compound & space group & system & functional & result \\
\hline
GaAlN2 & R3m & -1.6% biaxial strain in the (0001) plane & DFT-PBE & hole conductivity effective mass (directional harmonic mean) 0.511 mₑ \\
RaPtO3 & P63mc & - & vdW-DF3-opt2 & calculated bandgap 1.89 eV \\